Formula; Space group; Functional; Result; experiment
Al4AsP3; P63mc; r²SCAN; "density 2.71 g/cm³; energy above competing phases 9 meV/atom; cohesive energy 4.13 eV/atom"; -
Ca5 Si3; I4/mcm, No. 140; PBEsol; "density 2.27 g/cm³; energy above competing phases -7 meV/atom; states at Fermi level 0.48 per eV per atom"; density = 2.22 g/cm³ (Cr5B3 type, single crystal, X-ray density)